Calculated properties

Formula	Space group	System	Theory	Remark	Result
a-Ni-Ti (35 at.% Ti, balance Ni)	-	-	r2SCAN	a learned potential made the glass; some cells are partly ordered; this method failed its lab check	total thermal conductivity at 300 K 4.81 W/m-K; charge-carrier thermal conductivity at 300 K 3.91 W/m-K; lattice thermal conductivity at 300 K 0.90 W/m-K
AgMg2AlSe4	No. 121	V_Se center	DD-RSH-CAM	-	(2+/0) level relative to the valence band maximum 1.76 eV; (2+/0) level's depth below the conduction band minimum 1.93 eV; (0/−) level relative to the valence band maximum 3.39 eV; (0/−) level's depth below the conduction band minimum 0.30 eV